Formula, Symmetry, Theory, Elastic constant (C11) [GPa], Elastic constant (C12) [GPa], Elastic constant (C13) [GPa], Elastic constant (C33) [GPa], Elastic constant (C44) [GPa]
InNi2Y, P6_3/mmc, r²SCAN, 167, 97.1, 64.4, 111, 42.7